Simulation summary

formula  symmetry  system  functional  remark  result
La-Ni-Cu compound La₃Ni₂Cu₃  Cmcm, no. 63  -  DFT-r2SCAN  -  R(450 nm) 54 %; R(550 nm) 56 %; R(633 nm) 58 %; R(650 nm) 59 %
Mg₂Cd₂Te₃Se  C2, no. 5  V_Cd defect, growth conditions giving the lowest defect formation energy  r2SCAN+rVV10 with HSE06 band edges  further charges may be stable  formation energy at the VBM for charge state +3 1.60 eV; formation energy at the VBM for charge state +2 1.35 eV; formation energy at the VBM for charge state 0 2.29 eV; formation energy at the VBM for charge state -1 2.72 eV; formation energy at the VBM for charge state -2 3.98 eV
Ag3In  Pmm2  -  DFT-r2SCAN  -  main component Vzz of the EFG tensor at In 3.25 ×10²¹ V/m²; EFG asymmetry (In) 0.04; magnitude of e²qQ/h at the In site 60.7 MHz; highest-frequency In NQR line 10.1 MHz
C₁₀H₆CuN₄O₄  P2₁/c, no. 14  -  r2SCAN+rVV10 shifted to the HSE06 gap  -  static refractive index n(0) 1.80; high-frequency dielectric constant ε∞ 3.26; refractive index n (λ = 589 nm) 1.85; static electronic birefringence 0.449; 589 nm birefringence 0.493; Abbe no. 25
(112̄0)-oriented SrPtTeO₆ surface  P312, no. 149  7.9 Å thick film  DFT-PBEsol  -  surface EA 5.4 eV
TlMoO₂F₃  Imma, no. 74  -  r2SCAN+rVV10  -  main component Vzz of the EFG tensor at O 5.30 ×10²¹ V/m²; EFG asymmetry (O) 0.28; magnitude of e²qQ/h at the O site 3.28 MHz; highest-frequency O NQR line 0.969 MHz
ZnHg₄Te₅ (zinc mercury telluride)  R3m, no. 160  -  DFT-PBEsol  -  frequency of the lowest Γ-point optical mode (negative values denote imaginary frequencies) 17.33 1/cm; average lattice thermal conductivity at 300 K 1.527 W m⁻¹ K⁻¹; phonon thermal conductivity perpendicular to the c-axis at 300 K 1.663 W m⁻¹ K⁻¹; κl,avg (300 K, no isotope scattering) 1.534 W m⁻¹ K⁻¹
Mg₃MnI₈ (magnesium manganese iodide)  R3̄m, no. 166  -  r2SCAN+U+rVV10  -  monolayer electron affinity χ 2.91 eV; monolayer thickness between outermost atomic centers 3.34 Å; strain ε of the layer when freed from the bulk 0.0 %; interlayer spacing in the crystal 6.89 Å; shortest distance between atoms in adjacent layers 4.29 Å
cubic perovskite rubidium calcium fluoride  -  -  DFT-r2SCAN  -  average electron effective mass 0.52 mₑ
PdPtCu6  P4/mmm  -  DFT-r2SCAN  -  ⟨V_Bader⟩(Pd) 15.6 Å^3; ⟨V_Bader⟩(Pt) 17.7 Å^3; ⟨V_Bader⟩(Cu) 11.0 Å^3
La-Au-Al compound La₂Au₅Al₅  Pmmm, no. 47  -  DFT-r2SCAN  -  ρλ along the worst axis 17.7 ×10⁻¹⁶ Ω m²
Rb₂CaCu₃F₁₂ (rubidium calcium copper fluoride)  C2/m, no. 12  -  DFT-r2SCAN  -  mean atomic volume 15 A^3/atom
Mo-Ir compound MoIr  Cmmm, no. 65  -  RPA@r2SCAN  doubtful: it includes the strain energy of another functional's geometry  ΔEf -0.2 eV per atom
V3Cu2  I4/mmm  -  DFT-r2SCAN  -  stiffness coefficient c11 216 GPa; stiffness coefficient c12 146 GPa; stiffness coefficient c13 101 GPa; stiffness coefficient c33 252 GPa; stiffness coefficient c44 75.0 GPa; stiffness coefficient c66 106 GPa
Li₄InAsO₆  C2, no. 5  Sn_In defect  r2SCAN with HSE06 band edges  -  unpaired-spin count for q = +1 0.00; unpaired-spin count for q = 0 1; unpaired-spin count for q = -1 0.00
Ir-Pd-Cu-Sn compound IrPdCuSn  F4̄3m, no. 216  -  DFT-r2SCAN  -  unscreened Drude plasma frequency ħω_p 6.17 eV; position of the lowest plasmon resonance 13.81 eV; −ε′/ε″ (633 nm) 0.30; αs (opaque sample) 38 %; daylight transmission at 10 nm thickness 33 %; average interband dielectric loss factor ε″ over the 800–2500 nm band 22
V-Fe-In compound V₆FeIn  Pm3̄, no. 200  -  DFT-r2SCAN  -  μ0M 0.11 T; spin polarization ratio at the Fermi level -7 %
MgBe2Se3  Cc  -  DFT-r2SCAN  -  maximum phonon frequency 545 1/cm; frequency of the uppermost LO branch as q → 0 533 1/cm; average phonon frequency ⟨ω⟩ 270 1/cm; Debye characteristic temperature from the first moment of the phonon spectrum 518 K; widest gap in the phonon density of states 80 1/cm; zero-point vibrational energy (ZPVE) 50.2 meV per atom
Sr₆Y₂Al₄O₁₅ (strontium yttrium aluminum oxide)  C2, no. 5  (201̄) slab, outermost layer a half layer of Sr, subsurface O, from the bulk band edges  DFT-r2SCAN  -  surface ionization energy 5.1 eV
CdZn₄Te₅ (cadmium zinc telluride)  Imm2, no. 44  -  DFT-r2SCAN  -  frequency of the lowest Γ-point optical mode (negative values denote imaginary frequencies) 37.23 1/cm; average lattice thermal conductivity at 300 K 7.697 W m⁻¹ K⁻¹; κl,avg (300 K, no isotope scattering) 7.888 W m⁻¹ K⁻¹
Sr8GaRh3O16  I-42m  -  DFT-r2SCAN  -  main component Vzz of the EFG tensor at Ga -5.52 ×10²¹ V/m²; EFG asymmetry (Ga) 0.40; magnitude of e²qQ/h at the Ga site 22.8 MHz; highest-frequency Ga NQR line 11.7 MHz
Sc2Cr4In3C3  C2/c  -  DFT-r2SCAN  -  Drude plasma energy ħΩ_p 2.43 eV; RMS Fermi velocity 3.40 ×10⁵ m/s; ρλ 30.5 ×10⁻¹⁶ Ω m²; lowest Drude plasma frequency 1.19 eV; Drude plasma energy (maximum over directions) 2.94 eV; resistivity × MFP along the best axis 21.3 ×10⁻¹⁶ Ω m²
RbCuCoBr5  C2/c  -  r2SCAN+U+rVV10  -  ΔEf -0.9 eV per atom
Ba₃SrBi₂S (barium strontium bismuth sulfide)  Immm, no. 71  -  r2SCAN+SOC  -  ΔEf -1.5 eV per atom
Li-Ni-Cu-Ga compound Li₄NiCuGa₂  P4̄m2, no. 115  -  DFT-r2SCAN  -  average Li Bader charge 0.84 e; average Ni Bader charge -0.98 e; average Cu Bader charge -0.88 e; average Ga Bader charge -0.74 e
PNO₂Br₆  C2/m, no. 12  -  rVV10  -  volumetric mass density 3.717 g/cm3; mean NN distance 2.047 Å; lattice constant a 11.16 Å; b 7.179 Å; unit-cell edge length c 6.274 Å; cell angle beta (conventional cell) 98.45 °
La-Pt-Ga compound La₃Pt₄Ga₂  C2/m, no. 12  -  DFT-r2SCAN  -  ρλ along the worst axis 24.0 ×10⁻¹⁶ Ω m²
Sr₂Pa₂O₅Se₂  I4/mmm, no. 139  -  DFT-HSE06  -  calculated minimum direct energy gap 3.24 eV; calculated fundamental gap including spin–orbit effects 2.78 eV; calculated minimum direct band gap with spin-orbit coupling 2.98 eV
Rb₂BaSnO₄ (rubidium barium tin oxide)  I4̄, no. 82  -  DFT-r2SCAN  -  ⟨V_Bader⟩(Rb) 28.3 Å^3; ⟨V_Bader⟩(Ba) 28.4 Å^3; ⟨V_Bader⟩(Sn) 15.1 Å^3; ⟨V_Bader⟩(O) 20.8 Å^3
Ni-Mn-Ga compound Ni₂MnGa  I4/mmm, no. 139  -  DFT-r2SCAN  -  partial DOS of Ni 3d states at EF per eV and Ni atom 0.33; partial DOS of Mn 3d states at EF per eV and Mn atom 0.27; partial DOS of Ga 4s states at EF per eV and Ga atom 0.044; partial DOS of Ga 4p states at EF per eV and Ga atom 0.29
amorphous In50Zn50 oxide  -  -  r2SCAN+rVV10  a learned potential made the glass  harmonic lattice specific heat CV at 100 K 0.192 kJ/(kg K); harmonic lattice specific heat CV at 150 K 0.274 kJ/(kg K); harmonic lattice specific heat CV at 200 K 0.336 kJ/(kg K); harmonic lattice specific heat CV at 250 K 0.379 kJ/(kg K); harmonic lattice specific heat CV at 300 K 0.410 kJ/(kg K); harmonic lattice specific heat CV at 400 K 0.447 kJ/(kg K)
TbNbO4  C2/c  -  DFT-r2SCAN  -  stiffness coefficient c44 59.2 GPa; stiffness coefficient c55 82.6 GPa; stiffness coefficient c66 55.2 GPa; stiffness coefficient c15 30.0 GPa; stiffness coefficient c25 -1.3 GPa; stiffness coefficient c35 -25.9 GPa